{"compound": "NdMg2", "space_group": "Fd-3m, cubic", "method": "r2SCAN", "volume of the unit cell (Z = 8) [Å³]": 654.0}
{"compound": "Sb2SeTe2", "space_group": "P-1, triclinic", "method": "r²SCAN+D3(BJ)", "unit-cell volume (15 atoms) [Å³]": 463.4}
{"compound": "Ta2RuCoSi2", "space_group": "R-3m, rhombohedral", "method": "r²SCAN+rVV10", "conventional cell volume (hexagonal axes) [Å³]": 288.8, "number of formula units Z": 3}
{"compound": "Ca2PbTe3", "space_group": "P-3m1, trigonal", "method": "PET-OMAD-S (machine-learned potential)", "volume of the conventional unit cell [Å³]": 192.9, "number of formula units Z": 1, "volume per atom [Å³]": 32.15}
{"compound": "rhombohedral holmium oxide fluoride", "method": "r2SCAN", "unit cell volume (hexagonal axes) [Å³]": 230.0, "number of atoms in the cell": 18}
{"compound": "Pb2TiO4", "space_group": "I4/mmm, tetragonal", "method": "AM05", "unit cell volume [Å³]": 192.7, "number of atoms in the cell": 14, "volume per atom [Å³]": 13.77}
{"compound": "Ge2WO2F6", "space_group": "Pc, monoclinic", "method": "r²SCAN+rVV10", "volume of the conventional unit cell [Å³]": 317.9, "number of atoms in the cell": 22}
{"compound": "face-centered cubic titanium", "method": "RPBE", "conventional cell volume [Å³]": 71.68, "number of atoms in the cell": 4, "volume per atom [Å³]": 17.92}
{"compound": "C4Cl3CoO4Pb", "space_group": "R3", "method": "rVV10", "unit cell volume (hexagonal axes, Z = 3) [Å³]": 779.7, "volume per atom [Å³]": 19.99}
{"compound": "MnFePdGa", "space_group": "F-43m", "method": "MACE-MPA-0 (machine-learned potential)", "cell volume (Z = 4) [Å³]": 217.9, "volume per atom [Å³]": 13.62}
{"compound": "Ti3Mo", "space_group": "Imma, orthorhombic", "method": "HSE06", "volume of the unit cell [Å³]": 263.5, "number of formula units Z": 4}
{"compound": "GaB2P2Sb", "space_group": "P3m1, trigonal", "method": "r2SCAN", "unit cell volume (Z = 1) [Å³]": 99.98}